Within DFT (r2SCAN), Ba2V2Se5 (space group C2/m) is found to have a unit cell volume (Z = 2) of 522.4 Å³.

Within PET-OMAD-S (machine-learned potential), orthorhombic AgHgS (space group Cmcm) (remark: doubtful: it relaxed to a cell whose proportions differ from the given one's by over 8%) is found to have a conventional cell volume of 291.6 Å³ and a number of formula units Z of 4.

Within hybrid DFT (HSE06), hexagonal RbBeP (space group P63/mmc) is found to have a volume of the conventional unit cell of 134.2 Å³, a number of formula units Z of 2 and a volume per atom of 22.36 Å³.

triclinic ZnBiAsO5 (space group P-1) was studied in DFT-PBEsol, where its unit cell volume equals 212.8 Å³ and its number of atoms in the cell equals 16.

Within optB88-vdW, cubic Mg2AuAs (space group Fm-3m) is found to have a unit-cell volume of 302.0 Å³ and a number of formula units Z of 4.

Within r2SCAN+rVV10, CsCeThTe6 (space group Amm2) is found to have a conventional cell volume of 683.8 Å³ and a number of formula units Z of 2.

rhombohedral Bi2ZnTiO6 (space group R3) was studied in DFT (r2SCAN), where its volume of the unit cell (hexagonal axes, Z = 3) equals 383.4 Å³.

Within PET-MAD-S 1.6 (machine-learned potential), rhombohedral BeZnS2 (space group R3m) is found to have a volume of the unit cell (hexagonal axes) of 203.7 Å³ and a number of atoms in the cell of 12.

triclinic BaCrSn2Cl8 (space group P-1) was studied in r2SCAN+U+rVV10, where its unit-cell volume (12 atoms) equals 350.9 Å³.

hexagonal LaHSe (space group P63/mmc) was studied in r2SCAN+rVV10, where its volume of the unit cell equals 117.4 Å³ and its number of atoms in the cell equals 6.

Within DFT (r2SCAN), Lu6CN2 (space group C2/m) is found to have a cell volume (Z = 2) of 343.6 Å³ and a volume per atom of 19.09 Å³.

LaPdGe2Si (space group I4mm) was studied in DFT (r2SCAN), where its unit cell volume equals 195.7 Å³ and its number of formula units Z equals 2.